First-principles data

Formula	Space group	System	Functional	Remark	Result
a-Si20.5Ca10.2La7.2O62	-	-	r2SCAN+rVV10	a learned potential made the glass	κ_min (Cahill-Pohl, 300 K) 0.94 W m-1 K-1; glass-limit thermal conductivity from Cahill's formula for T ≫ Θ_D 1.1 W m-1 K-1; longitudinal sound velocity 5.41 km s⁻¹; shear wave velocity 2.82 km s⁻¹
C12H32N2O9	C2	-	r2SCAN+rVV10	-	bandgap pressure coefficient α_P 38.6 meV/GPa; computed hydrostatic deformation potential of the gap (dE_g/dlnV) -0.54 eV; inverse volume compressibility 14.1 GPa
AlGaN2 (000-1) with a MgY overlayer	-	-	r2SCAN with HSE06 band edges	this method failed its lab check	electron injection barrier 1.64 eV; hole injection barrier 2.54 eV
Ga8Pt6Ge	#148	-	r²SCAN	-	Pt 5d PDOS per atom integrated over occupied states 9.0; Pt 5d-band center vs. E_F (occupied states) -4.20 eV; Ga 4s PDOS per atom integrated over occupied states 1.1; Ga 4s-band center vs. E_F (occupied states) -7.28 eV; Ga 4p PDOS per atom integrated over occupied states 2.0; Ga 4p-band center vs. E_F (occupied states) -4.59 eV
CrFe2Se4	#2	-	r2SCAN + SOC	-	local orbital moment on Fe with [0.28 1 0.34] as the spin quantisation axis 0.064 μB; local orbital moment on Fe with [1 −0.69 0.73] as the spin quantisation axis 0.060 μB
SrZnAl2	Cmcm	-	r²SCAN	-	elastic modulus c11 112 GPa; elastic modulus c12 24.5 GPa; elastic modulus c13 34.0 GPa; elastic modulus c22 73.6 GPa; elastic modulus c23 13.0 GPa; elastic modulus c33 123 GPa
BiY4As2Te	#10	-	r2SCAN+rVV10	metallic, and in good metals electrons carry most of the heat	B/G ratio 1.54; longitudinal sound velocity 4.62 km s⁻¹; sound velocity v_T (shear mode) 2.73 km s⁻¹; mean acoustic wave velocity 3.02 km s⁻¹; Debye characteristic temperature 300 K; theoretical minimum κ_L 0.62 W m-1 K-1
Na3AlH6	P21/c	(001) surface, ending in H over 2 Na, from the bulk band edges	HSE	-	surface ionisation energy 5.05 eV
Na3InP2O8	#12	-	r²SCAN	-	formation energy -2.38 eV/atom
Sc2O3 (110)–Co (0001) interface	-	-	r2SCAN+rVV10 with HSE06 band edges	-	electron injection barrier 2.32 eV
SrYCoO4	I4mm	-	r²SCAN	signs depend on the cell's orientation	d31 (SHG) -14.7 pm/V; d33 (SHG) -5.04 pm/V
WIn6O12	#148	W vacancy defect	r2SCAN with HSE06 band edges	-	number of unpaired electrons in the +4 charge state 2; number of unpaired electrons in the +3 charge state 1; number of unpaired electrons in the 0 charge state 0.00; number of unpaired electrons in the -1 charge state 1; number of unpaired electrons in the -2 charge state 0.00; number of unpaired electrons in the -6 charge state 0.00
amorphous Zn16Te84 oxide	-	-	r2SCAN+rVV10	a learned potential made the glass	ρ 5.509 g/cm³; Young's modulus E 41.943 GPa; mean cation coordination number 4.118; mean bond length 1.970 Å; E_form -1.148 eV/atom
SnBeCs2Te4	#70	temperature: 300	Boltzmann equation in r2SCAN+rVV10	-	average κ_lat (r2SCAN+vdW, 300 K) 0.32 W m-1 K-1; smallest principal value of the lattice thermal conductivity tensor at 300 K from the Boltzmann transport equation with r²SCAN 0.22 W m-1 K-1; ratio of largest to smallest principal lattice thermal conductivity at 300 K from the phonon Boltzmann equation at the r²SCAN level 2.26; mean fractional phonon linewidth at T = 300 K from r²SCAN Boltzmann transport calculations 5.20 %; Wigner coherence term as a fraction of the total lattice thermal conductivity at 300 K (r2SCAN, Boltzmann transport) 30.86 %
monoclinic NiP2	C2/c	-1.5% biaxial strain in the (010) plane	GGA-PBEsol	-	frequency of the lowest Γ-point optical mode (negative values denote imaginary frequencies) 98.01 1/cm; average κ_L at 300 K 26.10 W m-1 K-1; isotropic average of the lattice thermal conductivity tensor at 300 K in the absence of isotopic disorder 26.72 W m-1 K-1
ordered InI0.2Cl0.8	#12	-	r2SCAN+rVV10	-	E_above_hull 58 meV atom⁻¹; cohesive energy 2.85 eV/atom; mass density 4.59 g/cm³; ΔH_f (incl. SOC) -0.845 eV/atom